DFT results

With r2SCAN+rVV10, we obtain for rhombohedral SrBi2Se4 (R-3m) a maximum directional lattice thermal conductivity at room temperature from the Boltzmann transport equation with r2SCAN of 2.85 W/(m K).
With r2SCAN meta-GGA, we obtain for La2HfSe5 (Pnma) an average Bader volume of La of 21.1 Å3, an average Bader volume of Hf of 13.5 Å3 and an average Bader volume of Se of 28.9 Å3.
Calculations on orthorhombic HoCd3Pb(105) surface (Imma) with r2SCAN meta-GGA yield a vacuum work function of 3.9 eV.
Calculations on monoclinic Ac2UAs2N2 (C2/m) with r2SCAN meta-GGA yield an average Bader charge of Ac of 1.99 e, an average Bader charge of U of 2.15 e, an average Bader charge of As of -1.54 e and an average Bader charge of N of -1.53 e.
Calculations on n-type carriers in monoclinic Ba2CaWO6 (barium calcium tungstate) (C2/m) with HSE06 with spin–orbit coupling yield a Seebeck coefficient (1e+18 cm⁻³ doping, 900 K) of -742 μV/K, a Seebeck coefficient (1e+19 cm⁻³ doping, 900 K) of -544 μV/K, a Seebeck coefficient (1e+20 cm⁻³ doping, 900 K) of -347 μV/K and a Seebeck coefficient (1e+21 cm⁻³ doping, 900 K) of -162 μV/K.
With r2SCAN meta-GGA, we obtain for monoclinic FePdP6 (C2/m) a worst-axis ρ_0λ of 331 ×10⁻¹⁶ Ω m².
Calculations on F on O's site in TiSi2O6 (C2/c) (site 8f at 0.14 0.24 0.22) with r2SCAN with HSE06 band edges (remark: further charges may be stable) yield a no-phonon line energy for hole trapping by the defect in charge state 0 of 3.97 eV, a lattice relaxation energy for hole capture by the 0 charge state of 0.89 eV, a ⟨ħω⟩ (h⁺ capture, initial q = 0) of 91 meV, a Huang–Rhys factor (lower bound) for hole capture in the 0 charge state of 9.7, a classical activation barrier to radiationless hole capture at a centre of charge 0 of 2.67 eV and a peak emission energy E_em for hole capture at charge 0 (if radiative) of 3.08 eV.
Calculations on C26H18Br4CuN4O2 (P-1) with r2SCAN+rVV10 yield a magnitude of C_Q(O) of 8.91 MHz and an O NQR frequency ν_NQR (highest line) of 2.62 MHz.